When K2CdP2O7 in C2/c is calculated with r2SCAN, the r2SCAN band gap without spin-orbit coupling is 4.76 eV. When an oxygen vacancy in calcium peroxide in C2/c is calculated with r2SCAN with HSE06 band edges, the number of unpaired electrons per defect of charge 0 is 0.00, the number of unpaired electrons per defect of charge -1 is 1 and the number of unpaired electrons per defect of charge -2 is 0.00. When amorphous Si92Al8 oxynitride with 75% N is calculated with r2SCAN with HSE06's shift (remark: a learned potential made the glass), the computed Tauc gap energy E_T is 4.919 eV and the refractive index (633 nm) is 1.920. We ran r2SCAN on Hf3AgN in Cmcm and found that its partial DOS of Hf 5d states at E_F per eV and Hf atom is 0.83, its partial DOS of Ag 4d states at E_F per eV and Ag atom is 0.12 and its partial DOS of N 2p states at E_F per eV and N atom is 0.046. When La2CoCrO6 in R-3 is calculated with r2SCAN+U shifted to the HSE06 gap, the direct optical absorption onset E_onset at 1 μm⁻¹ is 3.17 eV, the computed absorption onset energy minus bandgap is 0.16 eV, the direct optical absorption onset E_onset at 10 μm⁻¹ is 3.55 eV, the α at 589 nm (direct transitions only) is 0.00 per μm and the ideal solar cell efficiency η (thickness L = 0.5 μm, direct absorption) is 3.0 %. When BaCa4Pd2 in Ima2 is calculated with r2SCAN, the partial DOS of Ba 5d states at E_F per eV and Ba atom is 1.16, the partial DOS of Ca 3d states at E_F per eV and Ca atom is 0.46 and the partial DOS of Pd 4d states at E_F per eV and Pd atom is 0.073. We ran SevenNet-0 (machine-learned potential) on Rh3Mg2In in P4/mmm and found that its C44 is 65.93 GPa, its Poisson's ratio (Hill) is 0.348, its speed of sound (longitudinal, polycrystalline) is 4.962 km/s, its isotropic aggregate V_S is 2.393 km/s and its Debye temperature from elastic constants is 319.1 K. We ran r2SCAN+rVV10 on CAsON2S2F5 in P21/c and found that its shear elastic modulus is 7 GPa and its tensile modulus is 18 GPa. When CrCoIr2 in Pmmn is calculated with r2SCAN (remark: metallic, and in good metals electrons carry most of the heat), the Pugh ratio (K/G) is 1.81, the compressional wave velocity is 5.09 km/s, the shear sound velocity is 2.87 km/s, the average speed of sound is 3.19 km/s, the Debye temperature θ_D is 404 K and the minimum lattice thermal conductivity is 1.1 W m⁻¹ K⁻¹. We ran r2SCAN on Pd2Al13 in P-1 (remark: metallic, and in good metals electrons carry most of the heat) and found that its Pugh ratio (K/G) is 2.22, its compressional wave velocity is 6.51 km/s, its shear sound velocity is 3.45 km/s, its average speed of sound is 3.86 km/s, its Debye temperature θ_D is 461 K and its minimum lattice thermal conductivity is 1.2 W m⁻¹ K⁻¹. When TeO3 in Pnma is calculated with r2SCAN, the E above hull is 17 meV per atom, the cohesive energy E_c is 3.61 eV atom⁻¹, the theoretical density is 6.18 g/cm^3 and the SOC-corrected formation energy is -0.896 eV atom⁻¹. In experiments on TeO3 (R-3c), the formation enthalpy is -348 kJ/mol, or -0.902 eV/atom (298 K). In experiments on TeO3 (amorphous, α), the density is 5.075 g/cm³ (289 K). When SrNiPdAl5 in Imm2 is calculated with r2SCAN, the bulk modulus K is 83 GPa. When C9H18N2O3S in P-1 is calculated with r2SCAN+rVV10, the V/N is 8 Å3/atom. We ran r2SCAN+U+rVV10 on CrXeF6 in P2_1/c and found that its elastic modulus c44 is 2.8 GPa, its elastic modulus c55 is 7.8 GPa, its elastic modulus c66 is 10.4 GPa, its elastic modulus c15 is -0.4 GPa, its elastic modulus c25 is 1.5 GPa and its elastic modulus c35 is 1.2 GPa. When IrAl6Si2 in P-62m is calculated with r2SCAN, the principal component of the electric field gradient at the silicon site is 1.58 ×10²¹ V/m² and the EFG asymmetry parameter η at the Si site is 0.00. When TaNb12Sb3 in Pmmm is calculated with r2SCAN, the Bader partial charge averaged over Ta sites is -0.28 e, the Bader partial charge averaged over Nb sites is 0.31 e and the Bader partial charge averaged over Sb sites is -1.16 e. We ran r2SCAN+rVV10 on Li2UTe3 in C2/m and found that its average QTAIM atomic volume of Li is 4.3 Å³, its average QTAIM atomic volume of U is 22.5 Å³ and its average QTAIM atomic volume of Te is 45.9 Å³. When the P6_222 NbSi2(10-10)/Amm2 KNbO3(010) interface is calculated with r2SCAN+rVV10 (remark: this method failed a lab check: work of separation), the work of separation (WoS) is 1.57 J/m^2. We ran r2SCAN on Nb2Mn3Si in P63/mmc and found that its C_abs/V of a small sphere in water (400–700 nm) is 11 μm²/μm³ and its C_abs/V of a small sphere in water (700–1350 nm) is 3.6 μm²/μm³. We ran r2SCAN on ZrNb3O6 in R-3 and found that its E above hull is 0.0 meV per atom, its cohesive energy E_c is 7.08 eV atom⁻¹ and its theoretical density is 5.50 g/cm^3. We ran r2SCAN + spin-orbit coupling on holes in Ba3Mg2Sb4 in C2/m (remark: The undoped crystal's own electrons and holes change the coefficient by 10 μV/K or more up to 10²⁰ per cm³ at 300 K, up to 10²⁰ at 600 K and up to 10²⁰ at 900 K, and the second set's often at heavier doping and lower temperature too. Those values, of which some even have their sign reversed, hang on the overlap, and on giving electrons and holes the same relaxation time. r2SCAN can close a real gap. HSE06 gives these bands no gap) and found that its Seebeck coefficient at 300 K and a carrier concentration of 1e+18 cm⁻³ is -15 uV/K, its Seebeck coefficient at 300 K and a carrier concentration of 1e+19 cm⁻³ is -10 uV/K and its Seebeck coefficient at 300 K and a carrier concentration of 1e+20 cm⁻³ is 35 uV/K. We ran r2SCAN on FeCo2Ni2 in P-4m2 and found that its magnetization M is 1.6 μB/atom. We ran r2SCAN on Tc2Al in I4/mmm and found that its interband contribution to ε_2 at 0.5 eV is 4.7, its interband contribution to ε_2 at 0.75 eV is 7.3, its interband contribution to ε_2 at 1 eV is 12, its interband contribution to ε_2 at 1.25 eV is 15, its interband contribution to ε_2 at 1.5 eV is 21 and its interband contribution to ε_2 at 2 eV is 29. When SrCaS2 in R-3m is calculated with r2SCAN+rVV10, without spin-orbit coupling, averaged at 300 K, over all directions, the avg. m_h* is 0.91 mₑ.